With PBE, we obtain for triclinic K3Co2O3(PO4) (No. 1) a largest atom-resolved magnetic moment of 2.20 μB, a magnetisation μ_0M of 0.00 T and an energy by which FM order is favored over the best competing order of -249 meV per magnetic atom.

Calculations on tetragonal ZnCo4O5 (No. 82) with PBE+U yield a largest atom-resolved magnetic moment of 2.41 μB, a magnetisation μ_0M of 0.00 T and an energy by which FM order is favored over the best competing order of -74 meV per magnetic atom.

With r2SCAN, we obtain for Sc4Ag2ZnSn2 (P-3m1) a largest atom-resolved magnetic moment of 0.34 μB, a magnetisation μ_0M of 0.14 T, a spin polarization ratio at the Fermi energy (absolute value) of 21 % and an energy by which FM order is favored over the best competing order of 14 meV per magnetic atom.

With r2SCAN+rVV10, we obtain for monoclinic Rb2AgVCl6 (No. 12) (remark: the magnetic order is undecided) a largest atom-resolved magnetic moment of 1.74 μB, a magnetisation μ_0M of 0.09 T and an energy by which FM order is favored over the best competing order of 0.0 meV per magnetic atom.

Calculations on NiCoSe2 (P-3m1) with r2SCAN yield a largest atom-resolved magnetic moment of 2.23 μB and a magnetisation μ_0M of 0.18 T.

With r2SCAN, we obtain for orthorhombic Hf3Mo2ReGe3 (No. 38) (remark: the magnetic order is undecided) a largest atom-resolved magnetic moment of 0.19 μB, a magnetisation μ_0M of 0.05 T, a spin polarization ratio at the Fermi energy (absolute value) of 20 % and an energy by which FM order is favored over the best competing order of 1 meV per magnetic atom.

With r2SCAN+U, we obtain for CrO(SO4) (Cm) a largest atom-resolved magnetic moment of 2.19 μB, a magnetisation μ_0M of 0.00 T and an energy by which FM order is favored over the best competing order of -8 meV per magnetic atom.

Calculations on Ca4Mn3O9 (Cm) with r2SCAN yield a largest atom-resolved magnetic moment of 3.91 μB, a magnetisation μ_0M of 0.00 T and an energy by which FM order is favored over the best competing order of -155.3 meV per magnetic atom.

Calculations on orthorhombic Eu2NbMoN4 (No. 51) with PBE yield a largest atom-resolved magnetic moment of 6.36 μB, a magnetisation μ_0M of 1.52 T, a spin polarization ratio at the Fermi energy (absolute value) of 95 % and an energy by which FM order is favored over the best competing order of 9 meV per magnetic atom.

With r2SCAN, we obtain for orthorhombic Tb3Fe2N5 (No. 71) (remark: 4f moments left out) a largest atom-resolved magnetic moment of 2.23 μB, a magnetisation μ_0M of 0.00 T and an energy by which FM order is favored over the best competing order of -179 meV per magnetic atom.

Calculations on Tl5Pd2F13 (Cmmm) with r2SCAN yield a largest atom-resolved magnetic moment of 1.24 μB, a magnetisation μ_0M of 0.00 T and an energy by which FM order is favored over the best competing order of -329 meV per magnetic atom.

Calculations on trigonal LiCeRh2P2 (No. 164) with r2SCAN yield a largest atom-resolved magnetic moment of 0.71 μB, a magnetisation μ_0M of 0.00 T, a spin polarization ratio at the Fermi energy (absolute value) of 0.0 % and an energy by which FM order is favored over the best competing order of -7 meV per magnetic atom.